Computed values

CuBaAs2 in Cmcm / PBEsol / unit-cell volume (16 atoms) 350.8 Å³
CrTl3Cl5 in I4/mcm / r2SCAN+U+rVV10 / unit-cell volume (Z = 4) 995.0 Å³
Ni2RuGe6 in P-3m1 / PBE / unit-cell volume (Z = 1) 147.2 Å³
W2AlGaS8 in Cm / optB88-vdW / unit-cell volume 455.3 Å³ / number of atoms in the cell 24 / volume per atom 18.97 Å³
cubic SbRb3 in Fm-3m / r²SCAN / unit-cell volume 693.2 Å³ / number of formula units Z 4
PtYSi in P-6m2 / r²SCAN / unit-cell volume 59.82 Å³ / number of formula units Z 1
Ni4CoFe3 in P4/mmm / r²SCAN / unit-cell volume (8 atoms) 87.92 Å³
Cd15Mg8SiS24 in P1 / r2SCANh / unit-cell volume (48 atoms) 1165 Å³
PtPdCaGe2 in I-4m2 / SevenNet-0 (machine-learned potential) / unit-cell volume (10 atoms) 193.8 Å³
Sn5SSe2Te2 in R-3m / r²SCAN / unit-cell volume (hexagonal axes) 856.2 Å³ / number of atoms in the cell 30
cubic ruthenium diselenide / rev-vdW-DF2 / unit-cell volume 213.6 Å³ / number of atoms in the cell 12
Sn2Ta in P6_422 / PET-MAD-S 1.6 (machine-learned potential) / unit-cell volume 184.8 Å³ / number of formula units Z 3 / volume per atom 20.53 Å³